DFT (r2SCAN) predicts that MgZn₂Te₃ [No. 36] has a conventional cell volume of 727.0 Å³ and a number of atoms in the cell of 24.
SevenNet-0 (machine-learned potential) gives rock salt NbC a conventional cell volume of 91.41 Å³, a number of formula units Z of 4 and a volume per atom of 11.43 Å³.
r2SCAN+rVV10 predicts that CsAgCl₂ [No. 15] has a conventional cell volume (16 atoms) of 491.7 Å³.
DFT (LDA) predicts that Li₂PbPAs [No. 99] has a conventional cell volume of 103.2 Å³, a number of formula units Z of 1 and a volume per atom of 20.64 Å³.